Computed values

- Ba2Bi5Ge (space group I4mm): r2SCAN+rVV10 450 nm reflectance 57 %, 550 nm reflectance 61 %, 633 nm reflectance 58 %, 650 nm reflectance 58 %
- Ga4Re (space group Im-3m): r2SCAN 450 nm reflectance 45 %, 550 nm reflectance 37 %, 633 nm reflectance 28 %, 650 nm reflectance 26 %